According to r²SCAN+U, VAl2GaO6 (No. 146) has a vibrational entropy (50 K) of 2 J/(mol K), a vibrational entropy (100 K) of 18 J/(mol K), a vibrational entropy (200 K) of 73 J/(mol K), a vibrational entropy (298 K) of 132 J/(mol K), a vibrational entropy (600 K) of 274 J/(mol K) and a vibrational entropy (1000 K) of 394 J/(mol K).

According to r²SCAN, Cs2CaH4 (I4/mmm) has a vibrational entropy (50 K) of 37.8 J/(mol K), a vibrational entropy (100 K) of 77.7 J/(mol K), a vibrational entropy (200 K) of 133.7 J/(mol K), a vibrational entropy (298 K) of 177.1 J/(mol K), a vibrational entropy (600 K) of 273.7 J/(mol K) and a vibrational entropy (1000 K) of 356.3 J/(mol K).

According to r²SCAN+U, cubic rubidium manganese fluoride (RbMnF3) has a vibrational entropy (50 K) of 15.5 J/(mol K), a vibrational entropy (100 K) of 51.5 J/(mol K), a vibrational entropy (200 K) of 113.0 J/(mol K), a vibrational entropy (298 K) of 156.5 J/(mol K), a vibrational entropy (600 K) of 239.5 J/(mol K) and a vibrational entropy (1000 K) of 302.0 J/(mol K).

According to r²SCAN, SmLiGe (No. 189) has a vibrational entropy (50 K) of 10.8 J/(mol K), a vibrational entropy (100 K) of 33.3 J/(mol K), a vibrational entropy (200 K) of 70.8 J/(mol K), a vibrational entropy (298 K) of 96.9 J/(mol K), a vibrational entropy (600 K) of 146.7 J/(mol K) and a vibrational entropy (1000 K) of 184.5 J/(mol K).

According to r²SCAN+rVV10, ScPS4 (P-1) has a vibrational entropy (50 K) of 13.2 J/(mol K), a vibrational entropy (100 K) of 43.2 J/(mol K), a vibrational entropy (200 K) of 103.8 J/(mol K), a vibrational entropy (298 K) of 150.6 J/(mol K), a vibrational entropy (600 K) of 246.0 J/(mol K) and a vibrational entropy (1000 K) of 320.4 J/(mol K).

According to r²SCAN+rVV10, ZnH2Cl2 (No. 131) (remark: At 298 K the displacement of H is too large for harmonic theory to hold) has a vibrational entropy (50 K) of 19.0 J/(mol K), a vibrational entropy (100 K) of 51.5 J/(mol K), a vibrational entropy (200 K) of 109.5 J/(mol K), a vibrational entropy (298 K) of 150.5 J/(mol K), a vibrational entropy (600 K) of 228.5 J/(mol K) and a vibrational entropy (1000 K) of 287.0 J/(mol K).

At the r²SCAN level, Zr5Ge4 (No. 92) shows a vibrational entropy (50 K) of 19.8 J/(mol K), a vibrational entropy (100 K) of 85.5 J/(mol K), a vibrational entropy (200 K) of 204.3 J/(mol K), a vibrational entropy (298 K) of 285.3 J/(mol K), a vibrational entropy (600 K) of 437.4 J/(mol K) and a vibrational entropy (1000 K) of 550.8 J/(mol K).

At the r²SCAN level, iridarsenite (iridium diarsenide) (IrAs2) (No. 14) shows a vibrational entropy (50 K) of 4.8 J/(mol K), a vibrational entropy (100 K) of 22.8 J/(mol K), a vibrational entropy (200 K) of 59.1 J/(mol K), a vibrational entropy (298 K) of 85.2 J/(mol K), a vibrational entropy (600 K) of 135.3 J/(mol K) and a vibrational entropy (1000 K) of 173.1 J/(mol K).